Computed values

At the r2SCAN+SOC level, La<sub>6</sub>As<sub>2</sub>SbBi<sub>3</sub> (C2/m) (under 6 GPa) shows a computed E<sub>g</sub> of 0.00 eV.
According to hybrid DFT (HSE06), the (101) surface plane of NbCoGe<sub>2</sub> (P4/nmm) (13.5 Å thin film) has a computed E<sub>g</sub> of 0.00 eV.